First-principles data

chalcopyrite MgSiAs2, magnesium vacancy
functional: HSE
remark: further charges may be stable
transition level above valence band (+2/0): 0.11 eV
transition level below conduction band (+2/0): 1.70 eV
transition level above valence band (0/-1): 0.46 eV
transition level below conduction band (0/-1): 1.35 eV
transition level above valence band (-1/-2): 0.78 eV
transition level below conduction band (-1/-2): 1.03 eV

β-HgS [F-43m], lithium at the mercury position
functional: r²SCAN+rVV10 with HSE06 band edges
transition level above valence band (0/-1): 0.04 eV
transition level below conduction band (0/-1): 0.35 eV

ZnInGeAs3 [Cm], lithium at the zinc position
functional: HSE
transition level above valence band (0/-1): 0.05 eV
transition level below conduction band (0/-1): 0.26 eV

4H-SiC, complex formed by germanium at the silicon position and titanium at the silicon position
functional: HSE
transition level above valence band (0/-1): 3.04 eV
transition level below conduction band (0/-1): 0.10 eV

ZnGa2Se4 [P-42m], selenium antisite on the gallium site
functional: r²SCAN with HSE06 band edges
transition level above valence band (+1/0): 0.83 eV
transition level below conduction band (+1/0): 1.34 eV
transition level above valence band (0/-1): 1.27 eV
transition level below conduction band (0/-1): 0.91 eV

SrMg2S3 [P-3m1], nickel at the magnesium position
functional: r²SCAN with HSE06 band edges
transition level above valence band (+2/+1): 0.30 eV
transition level below conduction band (+2/+1): 3.23 eV
transition level above valence band (+1/0): 0.56 eV
transition level below conduction band (+1/0): 2.98 eV
transition level above valence band (0/-1): 2.42 eV
transition level below conduction band (0/-1): 1.12 eV

B-Ta2O5, niobium at the tantalum position
functional: r²SCAN with HSE06 band edges
remark: further charges may be stable
transition level above valence band (0/-1): 4.19 eV

Cd4ZnSe5 [R3m], selenium antisite on the cadmium site, site 3a at 0 0 0.4
functional: r²SCAN+rVV10 with HSE06 band edges
transition level above valence band (-1/-2): 1.39 eV
transition level below conduction band (-1/-2): 0.18 eV

Rb2CuTaSe4 [Fddd], Dy on Cu's site
functional: HSE
remark: 4f levels left out
transition level above valence band (+2/+1): 0.24 eV
transition level below conduction band (+2/+1): 2.66 eV
transition level above valence band (+1/0): 1.19 eV
transition level below conduction band (+1/0): 1.71 eV
transition level above valence band (0/-1): 2.56 eV
transition level below conduction band (0/-1): 0.35 eV

alpha-Al2O3 [R-3c], Ge on Al's site next to La on Al's site
functional: PBE0
transition level above valence band (+3/+2): 0.44 eV
transition level above valence band (+2/+1): 0.84 eV
transition level above valence band (+1/-1): 6.01 eV

MoSeS [P-6m2], rhenium at the molybdenum position, site 1d at 1/3 2/3 0.5
functional: r²SCAN+rVV10 with HSE06 band edges
remark: further charges may be stable
transition level above valence band (+1/0): 0.93 eV
transition level below conduction band (+1/0): 0.06 eV

amorphous O0.5714In0.1429Ga0.1429Zn0.1429, holes trapped by the film itself, mean over sites
functional: r²SCAN
remark: the same calculation in HSE06 failed its lab check; a learned potential made the glass
transition level above valence band (+2/+1): 0.00 eV
transition level above valence band (+1/0): -0.07 eV
transition level above valence band (+2/0): -0.03 eV

RbYO2 [R-3m], nitrogen at the oxygen position
functional: HSE
transition level above valence band (+2/+1): 1.01 eV
transition level below conduction band (+2/+1): 4.15 eV
transition level above valence band (+1/0): 1.40 eV
transition level below conduction band (+1/0): 3.76 eV

AgCu2PS4 [Pmn2_1], arsenic at the sulfur position, site 4b at 0.22 0.66 0.63
functional: HSE
remark: further charges may be stable
transition level above valence band (0/-1): 0.86 eV
transition level below conduction band (0/-1): 1.57 eV

AgCu2PSe4 [I-42m], bromine at the selenium position
functional: DD-RSH-CAM
remark: further charges may be stable
transition level above valence band (0/-1): 0.77 eV
transition level below conduction band (0/-1): 0.79 eV

Cs3AsS4 [Pnma], holmium at the cesium position, site 8d at 0.04 0.54 0.3
functional: HSE
remark: 4f levels left out
transition level above valence band (+2/0): 1.97 eV
transition level below conduction band (+2/0): 1.50 eV

C-type Y2O3, complex formed by nitrogen at the oxygen position and silicon at the yttrium position
functional: r²SCAN
remark: N_O–Si_Y(+5) has rearranged away from the named sites; N_O–Si_Y(+5) may not be converged
transition level above valence band (+5/+4): -0.23 eV

Bi2Si2O7 [C2/m], interstitial bismuth
functional: r²SCAN with HSE06 band edges
remark: further charges may be stable
transition level above valence band (+3/+1): 1.44 eV
transition level below conduction band (+3/+1): 2.05 eV

Mg3HgSe4 [Pmn2_1], vanadium at the magnesium position, site 4b at 0.25 0.33 0.5
functional: HSE
transition level above valence band (+1/0): 1.67 eV
transition level below conduction band (+1/0): 0.90 eV

stannite Cu2CdSnSe4 [I-42m], cadmium antisite on the copper site
functional: HSE
remark: further charges may be stable
transition level above valence band (+1/0): 0.61 eV
transition level below conduction band (+1/0): 0.00 eV

KMgP3O9 [P-6c2], interstitial O
functional: r²SCAN with HSE06 band edges
remark: further charges may be stable
transition level above valence band (-1/-2): 3.77 eV
transition level below conduction band (-1/-2): 3.24 eV